Calculated properties

At the r²SCAN+rVV10 level, monoclinic rubidium iron plutonium selenide RbFePuSe3 (P2_1/m, monoclinic) shows a n(Rb 4p) per atom summed over filled states of 6.0, a DOS-weighted average of E − E_VBM over occupied Rb 4p states of -11.34 eV, a n(Fe 3d) per atom summed over filled states of 6.4, a DOS-weighted average of E − E_VBM over occupied Fe 3d states of -3.38 eV, a n(Pu 6d) per atom summed over filled states of 2.1 and a n(Pu 5f) per atom summed over filled states of 5.3.
According to r²SCAN, tetragonal Co-Ag-Zn compound CoAgZn6 (P4/mmm, tetragonal) has a real relative permittivity (n² − k²) at 633 nm of -11 and a dielectric loss factor ε″ at 633 nm wavelength of 27.
According to PBEsol, triclinic magnesium cadmium mercury oxide MgCd3HgO5 (P1, triclinic) has a V/N of 15.4 Å³ per atom.
According to r²SCAN, corundum-type Mg4Ta2O9 has an enthalpy of formation of -3.11 eV atom⁻¹.
At the r²SCAN level, cubic Ca-Cu-Ga compound Ca3Cu4Ga4 (I-43m, cubic) shows an electronic density of states near the Fermi level (within about 0.4 eV) of 0.418 states/eV per atom.
According to r²SCAN, triclinic PtGe3P2 (P1, triclinic) has a bulk modulus B of 114 GPa.
According to r²SCAN, monoclinic sodium manganese titanium selenide Na2Mn2TiSe6 (C2/m, monoclinic) has a conduction-band density-of-states effective mass of 5.2 mₑ, an effective density of states in the conduction band at 300 K of 3e+20 cm^-3, a spacing of the two lowest conduction bands in the spin channel of the CBM of 0.16 eV, a mh of 0.91 mₑ, a hole DOS effective mass of 3.1 mₑ and a valence-band effective DOS at 300 K of 1.4e+20 cm^-3.
At the r²SCAN+rVV10 level, orthorhombic LaGeSb (Cmcm, orthorhombic) shows an average QTAIM charge of La of 1.48 e, an average QTAIM charge of Ge of -0.93 e and an average QTAIM charge of Sb of -0.55 e.
At the HSE06+D3 level, orthorhombic ordered Hg0.5Cd0.5Te (Pbam, orthorhombic) shows an enthalpy of formation of -0.30 eV atom⁻¹.
At the PBEsol level, InPO4 (I41/amd) shows a lowest optical-branch frequency at the BZ center (negative for an imaginary mode) of 100.2 cm⁻¹, an orientationally averaged electronic relative permittivity εr,∞ of 3.475, an average κL at 300 K of 7.213 W/m·K, a lattice thermal conductivity κ⊥ (normal to c) at 300 K of 6.335 W/m·K, a c-axis phonon thermal conductivity κph at T = 300 K of 8.970 W/m·K and a Tr(κL)/3 at 300 K with zero isotopic mass variance of 7.223 W/m·K.
According to r²SCAN+DMFT at 600 K with a fixed double counting, ε-Fe5Al8 has a relative change in ρ at one-tenth of the assumed scattering rate of 6 % and a paramagnetic DMFT electronic thermal conductivity at 600 K of 7.1 W/m·K.
At the SOGGA level, cubic HgTe (mercury(II) telluride) (F-43m, cubic) (under biaxial strain of +2.4% in the (001) plane, other dimensions fixed) shows a lowest optical-branch frequency at the BZ center (negative for an imaginary mode) of 99.37 cm⁻¹.